Computed values

[GGA-PBEsol] Hg₂Cd₃Se₃Te₂ (Cm, No. 8): cell volume per atom = 30.8 Å³ per atom
[r²SCAN] Na₆Au₂O (Fm3̄m, No. 225): σ_abs/V for a small spherical nanoparticle in water at λ = 400–700 nm = 28 μm²/μm³, σ_abs/V for a small spherical nanoparticle in water at λ = 700–1350 nm = 17 μm²/μm³
[GGA-PBEsol] In₃P₂Sb (I4̄m2, No. 119), at 1 GPa: cell volume per atom = 27.8 Å³ per atom
[r²SCAN+rVV10] LaSnS (P4/nmm, No. 129): La 5d electron count per atom (filled states) = 1.9, La 4f electron count per atom (filled states) = 0.2, centre of gravity of the occupied La 4f states with respect to the Fermi energy = -2.15 eV, Sn 5s electron count per atom (filled states) = 1.4, centre of gravity of the occupied Sn 5s states with respect to the Fermi energy = -7.03 eV, Sn 5p electron count per atom (filled states) = 2.7